| Compound | Space group | Case | Functional | 50% thermal conductivity accumulation frequency [cm^-1] | 90% thermal conductivity accumulation frequency [cm^-1] |
|---|---|---|---|---|---|
| Eu2H3Cl | P-3m1 | 300 K | r2SCAN | 60 | 113 |
| HgPb2O2I2 | C2/m | 600 K | r²SCAN+rVV10 | 34 | 95 |
| InGeWO6 | P42nm | 600 K | r²SCAN+U | 76 | 202 |
| UPa3Cs4S12 | Im-3m | 300 K | r²SCAN+rVV10 | 68 | 117 |
| NbO5As | P4/n | 600 K | r2SCAN | 73 | 279 |
| AlB2-type TaB2 | P6/mmm | 600 K | r2SCAN | 118 | 528 |
| MnO2 | P42/m | 600 K | r²SCAN+U | 102 | 287 |
| ScAlCO | R-3m | at 600 K | r2SCAN | 99 | 325 |
| V4MgO10 | P-1 | 300 K | r²SCAN+U | 70 | 177 |
| Ba4OBr6 | P63mc | 300 K | r²SCAN+rVV10 | 24 | 100 |
| RuNiSbO6 | P-31c | 300 K | r²SCAN+U | 69 | 192 |
| Ca2BaAs2 | P-3m1 | 600 K | r²SCAN+rVV10 | 46 | 113 |
| TaLiO2 | P63/mmc | 300 K | r2SCAN | 155 | 227 |
| Ni2CrTi3(PO4)6 | R3 | at 600 K | r²SCAN+U | 60 | 197 |
| SrEr2S4 | Pnma | at 300 K | r2SCAN | 42 | 105 |
| WNbCa2O6 | P21/c | 600 K | r²SCAN+U | 71 | 227 |
| MoVAlO6 | P42nm | 600 K | r²SCAN+U | 96 | 300 |
| TaCrBa2O6 | Fm-3m | 300 K | r²SCAN+U | 76 | 277 |
| Nd4N2Se3 | C2/c | 600 K | r2SCAN | 42 | 176 |
| Fe6Ge5 | C2/m | 300 K | r2SCAN | 59 | 173 |
| FeMoGe | F-43m | 300 K | r2SCAN | 122 | 219 |
| parakeldyshite (Na2ZrSi2O7) | P-1 | at 300 K | r2SCAN | 69 | 408 |
| cubic NaSbO3 | Fd-3m | 300 K | r2SCAN | 74 | 269 |
| CuP4Se4I | Cmce | 300 K | r²SCAN+rVV10 | 29 | 115 |
| VAl2GaO6 | R3 | 300 K | r²SCAN+U | 97 | 235 |
| WO3 | P21/c | at 600 K | r2SCAN | 88 | 330 |
| InSeS | P21/c | 300 K | r²SCAN+rVV10 | 32 | 83 |
| CdBaP2O7 | P-1 | 300 K | r2SCAN | 46 | 328 |
| CuBr2 | C2/m | 300 K | r²SCAN+rVV10 | 43 | 99 |
| CdAg2SiTeS3 | Cm | 300 K | r2SCAN | 22 | 82 |
| Ga2CaSrN2 | P4mm | 600 K | r2SCAN | 81 | 345 |
| ZnCu2SiTe2Se2 | Fmm2 | 300 K | r2SCAN | 33 | 73 |